Rb₂(N₃)I (P4/mbm)
functional: r2SCAN+rVV10
density: 3.68 g/cm³
energy above competing phases: -12 meV/atom
cohesive energy: 3.66 eV/atom

MgZrF₆ (magnesium hexafluorozirconate) (R3̄)
functional: r2SCAN
density: 3.16 g/cm³
energy above competing phases: -3 meV/atom
cohesive energy: 5.55 eV/atom

BaBeSi₂O₆ (Cc)
functional: r2SCAN
density: 4.08 g/cm³
energy above competing phases: 96 meV/atom
cohesive energy: 6.29 eV/atom

LuCdF₅ (P6₃/mmc)
functional: PBE
density: 6.68 g/cm³
energy above competing phases: 101 meV/atom
cohesive energy: 4.66 eV/atom

HfZr₂S (P6̄m2)
functional: r2SCAN
density: 7.80 g/cm³
energy above competing phases: 51 meV/atom
cohesive energy: 6.06 eV/atom
states at Fermi level: 0.43 per eV per atom

Sr₂RhGe (P4/nmm)
functional: r2SCAN
density: 4.47 g/cm³
cohesive energy: 3.79 eV/atom
states at Fermi level: 0.76 per eV per atom

RbVBr₃ (P6₃/mmc)
functional: r2SCAN+U+rVV10
density: 4.22 g/cm³
energy above competing phases: -30 meV/atom

Y₅RhSi₄ (P2₁/m)
functional: r2SCAN
density: 5.02 g/cm³
energy above competing phases: 61 meV/atom
cohesive energy: 5.33 eV/atom
states at Fermi level: 0.43 per eV per atom

HfVGe (I4/mmm)
functional: PBE
density: 10.02 g/cm³
energy above competing phases: 13 meV/atom
cohesive energy: 5.78 eV/atom
states at Fermi level: 0.51 per eV per atom

NaPt₄As₂ (Cmmm)
functional: r2SCAN
density: 11.92 g/cm³
energy above competing phases: 80 meV/atom
cohesive energy: 4.58 eV/atom
states at Fermi level: 0.33 per eV per atom

MnO₂ (manganese dioxide) (C2/m)
functional: r2SCAN
density: 3.28 g/cm³
energy above competing phases: 64 meV/atom
cohesive energy: 4.91 eV/atom
lab value: MnO2 (phase not stated): cohesive energy = 4.5 eV per atom; MnO2 (pyrolusite, P42/mnm): density = 5.026 g/cm³ (given as specific gravity)

RbBaBr₃ (Pnma)
functional: r2SCAN
density: 3.96 g/cm³
cohesive energy: 3.67 eV/atom